First-principles data

- Te2As2Se (R-3m, rhombohedral): rVV10 cell volume V (hexagonal axes) 417.5 Å³, number of formula units Z 3
- Cd2SSe (P-4m2, tetragonal): DFT-PBEsol cell volume V 105.9 Å³, number of formula units Z 1
- CaSrSTe (R3m, rhombohedral): PET-MAD-S 1.6+D3(BJ) (machine-learned potential) cell volume V (hexagonal axes) 350.8 Å³, number of formula units Z 3, volume per atom 29.23 Å³
- CrNi3 (P-6m2): DFT-PBEsol cell volume V 42.17 Å³, number of atoms in the cell 4, volume per atom 10.54 Å³